First-principles data

bismutocolumbite (BiNbO4); r²SCAN; density: 7.24 g/cm³; energy above competing phases: -38 meV/atom; cohesive energy: 5.65 eV/atom [observed: BiNbO4 (phase not stated): density 7.297 g/cm³ (from XRD lattice parameters)]
In3LaY2Ga3 (space group Amm2); r²SCAN; density: 6.712 g/cm³; mean distance to the nearest neighbour: 2.858 Å; lattice constant a: 4.427 Å; lattice constant b: 13.13 Å; lattice constant c: 7.411 Å; mean distance from Y to its 11 nearest neighbours: 3.281 Å
LiNbO3-type MnSnO3; r²SCAN; density: 6.27 g/cm³; energy above competing phases: 42 meV/atom; cohesive energy: 4.87 eV/atom
amorphous Al2O3-doped Ta2O5 (16 mol% Al2O3); r2SCAN+rVV10 (remark: a learned potential made the glass); density: 6.914 g/cm³; Young's modulus: 85.285 GPa; mean coordination of the cations: 5.372; mean bond length: 1.930 Å; formation energy: -3.042 eV/atom
GdSi23O47F (space group P1); r²SCAN; density: 2.79 g/cm³; energy above competing phases: 41 meV/atom; cohesive energy: 6.44 eV/atom
ThP (space group P63/mmc), no spin; r²SCAN; density: 8.37 g/cm³; cohesive energy: 6.14 eV/atom; states at Fermi level: 0.569 per eV per atom [observed: ThP (Fm-3m): cohesive energy 1270 kJ/mol, or 6.581 eV per atom (heats of formation); ThP (NaCl type, Fm-3m): density 8.81 g/cm³ (298 K, P-deficient)]
Nb3SbS6 (space group P63/mcm); r2SCAN+rVV10; density: 4.96 g/cm³; energy above competing phases: 71 meV/atom; cohesive energy: 5.21 eV/atom; states at Fermi level: 0.03 per eV per atom
amorphous Ge6Se57Te37; r2SCAN+rVV10 (remark: a learned potential made the glass); density: 4.937 g/cm³; Young's modulus: 17.485 GPa; mean coordination: 2.204; mean bond length: 2.546 Å; formation energy: 0.050 eV/atom
Cd2SeS (space group R3m); r²SCAN; density: 5.15 g/cm³; energy above competing phases: 9 meV/atom; cohesive energy: 2.68 eV/atom
L10 FePd; r²SCAN; density: 9.84 g/cm³; energy above competing phases: 8 meV/atom; cohesive energy: 4.50 eV/atom; states at Fermi level: 0.61 per eV per atom
tetragonal PbVO3; r²SCAN; density: 7.44 g/cm³; energy above competing phases: 25 meV/atom; cohesive energy: 5.33 eV/atom
amorphous W68Co12Si12Zr8; r²SCAN (remark: a learned potential made the glass); density: 15.135 g/cm³; mean coordination: 12.54; mean bond length: 2.830 Å; formation energy: 0.187 eV/atom
Mn3FeAs4 (space group P-3m1); r²SCAN; density: 6.35 g/cm³; energy above competing phases: 31 meV/atom; cohesive energy: 3.56 eV/atom; states at Fermi level: 0.66 per eV per atom
In5P3Te3 (space group Pmm2); r2SCAN+rVV10; density: 5.31 g/cm³; energy above competing phases: 17 meV/atom; cohesive energy: 3.22 eV/atom
RbZr2SeS3 (space group Cmcm); r2SCAN+rVV10; density: 3.76 g/cm³; energy above competing phases: 76 meV/atom; cohesive energy: 5.24 eV/atom; states at Fermi level: 0.23 per eV per atom
In4AlP5 (space group Imm2); r²SCAN; density: 4.329 g/cm³; mean distance to the nearest neighbour: 2.480 Å; lattice constant a: 4.111 Å; lattice constant b: 20.58 Å; lattice constant c: 5.814 Å; mean distance from the P site to its 4 nearest neighbours: 2.520 Å
YAlSnO5 (space group Pbam); r2SCAN+rVV10; density: 5.66 g/cm³; cohesive energy: 6.20 eV/atom
CsScHf3Zr8N16 (space group R-3m); r²SCAN; density: 5.76 g/cm³; energy above competing phases: 48 meV/atom; cohesive energy: 6.76 eV/atom
Li2Mo3S4 (space group P1); r²SCAN; density: 4.81 g/cm³; energy above competing phases: -18 meV/atom; cohesive energy: 4.62 eV/atom
Ti2InN (space group P63/mmc), no spin; r²SCAN; density: 6.52 g/cm³; cohesive energy: 5.35 eV/atom; states at Fermi level: 0.543 per eV per atom [observed: Ti2InN (hexagonal, P63/mmc): density 6.54 g/cm³ (X-ray density)]
MoO2 (space group I41/a); r²SCAN; density: 6.46 g/cm³; energy above competing phases: -53 meV/atom; cohesive energy: 5.88 eV/atom; states at Fermi level: 0.19 per eV per atom [observed: MoO2 (P21/c): cohesive energy 6.03 eV per atom (atomization enthalpy at 298 K, from measured heats, thermochemical cycle); MoO2 (distorted rutile, P21/c): density 6.47 g/cm³]
LiAu7Al2 (space group I4/mmm); r²SCAN; density: 13.56 g/cm³; energy above competing phases: 7 meV/atom; cohesive energy: 3.59 eV/atom; states at Fermi level: 0.27 per eV per atom
Zr3RuRhPtIn3 (space group P-6); LDA; density: 10.39 g/cm³; energy above competing phases: 7 meV/atom; states at Fermi level: 0.64 per eV per atom
AlZr6N8 (space group Fm-3m); r²SCAN; density: 6.24 g/cm³; energy above competing phases: 61 meV/atom; cohesive energy: 6.85 eV/atom; states at Fermi level: 0.13 per eV per atom
SrLa2O4 (space group P3m1); r2SCAN+rVV10; density: 6.10 g/cm³; energy above competing phases: 52 meV/atom; cohesive energy: 6.60 eV/atom
hexagonal K3Sb; HSE06; density: 2.291 g/cm³; mean distance to the nearest neighbour: 3.550 Å; lattice constant a: 6.086 Å; lattice constant c: 10.80 Å; mean distance from the Sb site to its 11 nearest neighbours: 3.768 Å [observed: density 2.35 g/cm³ (hexagonal, calculated density), a = 6.03, c = 10.69 Å (α)]
MgCd2BeTe4 (space group Pm); r²SCAN; density: 5.069 g/cm³; mean distance to the nearest neighbour: 2.646 Å; lattice constant a: 7.320 Å; lattice constant b: 4.421 Å; lattice constant c: 7.779 Å; β of the conventional cell: 90.00 °
amorphous Al41Si35La24 oxynitride with 34% N; a learned potential; density: 3.958 g/cm³; number density: 76.089 atoms/nm³; mean coordination of the cations: 4.835
Ca3AsP2 (space group P-62m); r2SCAN+rVV10; density: 2.89 g/cm³; energy above competing phases: 10 meV/atom; cohesive energy: 4.08 eV/atom
LiNiN (space group Pmc21); r²SCAN; density: 3.46 g/cm³; cohesive energy: 3.79 eV/atom
Cu2ZnGe5P8 (space group I-4m2); r2SCAN+rVV10; density: 4.36 g/cm³; energy above competing phases: 23 meV/atom; cohesive energy: 3.82 eV/atom
amorphous Co74B26; r²SCAN (remark: a learned potential made the glass); density: 8.21 g/cm³